Calculated properties

- Ti4SbAsN2 (P-6m2, No. 187): r2SCAN meta-GGA Fermi-level density of states 0.51 per eV per atom
- Mg-Zr-Ru compound MgZr5Ru4 (P4/mmm, No. 123): r2SCAN meta-GGA ρλ figure of merit along the worst transport axis 70.6 ×10⁻¹⁶ Ω m²
- KTlHfF6 (potassium thallium hafnium fluoride) (P312, No. 149): GGA-PBEsol minimum optical phonon frequency ω_min at the Γ point (imaginary modes negative) -25.14 cm^-1, average ε∞ 2.235, direction-averaged n(0) 1.495, refractive index difference ne − no -0.098
- BaV2O6 (P21/c): r2SCAN meta-GGA E above hull 26 meV/atom, cohesive energy of the solid 5.98 eV/atom, calculated density 4.64 g/cm³
- non-crystalline (PbO)0.274(Bi2O3)0.039(SiO2)0.687: r2SCAN+rVV10 (remark: a learned potential made the glass) mass density (ρ) 4.56 g/cm³
- Ru-Pd compound Ru4Pd5 (I4/mmm, No. 139): GGA-PBEsol (remark: without LO-TO splitting) top zone-centre optical mode 282 cm^-1
- VCr3As4 (P2/m): r2SCAN meta-GGA Cr–As nearest-neighbor distance 2.54 angstrom, V–As nearest-neighbor distance 2.59 angstrom
- UWO6 (uranium tungsten oxide) (R-3, No. 148): r2SCAN+U low-frequency dielectric constant 154.2
- cubic perovskite EuTiO3: r2SCAN meta-GGA principal component of the electric field gradient at the europium site 0.00 ×10²¹ V/m², principal component of the electric field gradient at the titanium site 0.00 ×10²¹ V/m², principal component of the electric field gradient at the oxygen site 0.35 ×10²¹ V/m², asymmetry parameter η of the O EFG tensor 0.00, O quadrupolar coupling constant CQ (absolute value) 0.215 MHz, highest ν_NQR(O) 0.065 MHz
- Sr2YAsO6 (Fm-3m, No. 225): r2SCAN meta-GGA (remark: has imaginary modes) electronic dielectric constant 3.80, refr. index 1.95, optical birefringence 0.000, electronic zero-frequency reflectivity R(0) 0.104, electronic polarizability αe 15.0 Å³ per formula unit, highest infrared-active longitudinal optical mode frequency 768 cm^-1
- Sr2CaPbSe4 (P2/m): r2SCAN shifted to the HSE06 gap with spin–orbit coupling calculated absorption onset relative to the band gap 0.05 eV, E_onset (direct absorption, α = 10/μm) 3.09 eV, α_direct at λ = 589 nm 0.00 per μm, ideal solar cell efficiency for a 0.5 μm thick absorber with direct absorption only 10.4 %
- Ba2CrSnO6 (barium chromium tin oxide) (I4/mmm, No. 139): r2SCAN+U modulus of the Cr atomic spin moment with SO coupling 1.72 μB